DFT results

Mg4PdIn (I4/mcm) by r2SCAN meta-GGA => electronic DOS at the Fermi energy 0.32 per eV per atom
Sr2Ni2In (Immm) by r2SCAN meta-GGA => electronic DOS at the Fermi energy 0.68 per eV per atom
inverse Heusler Fe2CoAl by r2SCAN meta-GGA => electronic DOS at the Fermi energy 0.80 per eV per atom
Sc4Ru5Sn (P4/mmm) by r2SCAN meta-GGA => electronic DOS at the Fermi energy 0.53 per eV per atom
Sr2Pt4AuGe3 (P-4m2) by r2SCAN meta-GGA => electronic DOS at the Fermi energy 0.44 per eV per atom
Ti5VS10 (P-1) by r2SCAN meta-GGA => electronic DOS at the Fermi energy 0.34 per eV per atom
Sr2PtP3 (Fmmm) by r2SCAN meta-GGA => electronic DOS at the Fermi energy 0.33 per eV per atom
CoInSn (Fddd) by r2SCAN meta-GGA => electronic DOS at the Fermi energy 0.50 per eV per atom
Ti2Cu3 (P4/nmm) by r2SCAN meta-GGA => electronic DOS at the Fermi energy 0.30 per eV per atom
Gd2Co2Br (P-6m2) by r2SCAN meta-GGA => electronic DOS at the Fermi energy 1.09 per eV per atom
Sr2Cu2Si (C2/c) by r2SCAN meta-GGA => electronic DOS at the Fermi energy 0.22 per eV per atom
MoCo2Zn2 (Cmmm) by r2SCAN meta-GGA => electronic DOS at the Fermi energy 0.49 per eV per atom